DFT results

When Hf2Se3Te (space group No. 6) is calculated with DFT (LDA) (remark: doubtful: it includes the strain energy of another functional's geometry), the energy relative to the ordered P21/m structure is 0.921 meV per atom.